Simulation summary

| Compound | Space group | System | Theory | Volume V from the Hammer–Hansen–Nørskov functional (RPBE) [Å³/atom] | RPBE enthalpy of formation ΔHf at 0 K [eV atom⁻¹] |
|---|---|---|---|---|---|
| ThCu5Sb3 | Cmcm | compare: mixture | RPBE | 19.98 | -0.146 |